DFT results

Formula & Symmetry & Theory & Result \\
\hline
tetragonal WPtRu & P4/nmm, No. 129 & PBEsol+DMFT & linear specific heat coefficient γ 4.491 mJ/(mol K²) \\
tetragonal CaScZn2 & P4/mmm, No. 123 & r2SCAN meta-GGA & distance to the convex hull 62 meV per atom; E_coh per atom 2.53 eV per atom; electronic DOS g(E_F) 0.48 per eV per atom; band-structure Sommerfeld coefficient γ_band 4.56 mJ/(mol K²); crystal density 4.29 g/cc \\
tetragonal Zr5RuSb2 & I4/mcm, No. 140 & r2SCAN meta-GGA & distance to the convex hull 74 meV per atom; E_coh per atom 5.64 eV per atom; electronic DOS g(E_F) 0.96 per eV per atom; band-structure Sommerfeld coefficient γ_band 18.00 mJ/(mol K²); crystal density 7.66 g/cc; SOC-corrected formation energy -0.665 eV per atom \\
monoclinic Sc8GeTe3 & Pm, No. 6 & r2SCAN meta-GGA & distance to the convex hull 0.0 meV per atom; E_coh per atom 4.48 eV per atom; electronic DOS g(E_F) 0.56 per eV per atom; band-structure Sommerfeld coefficient γ_band 15.8 mJ/(mol K²); crystal density 4.87 g/cc; SOC-corrected formation energy -0.903 eV per atom \\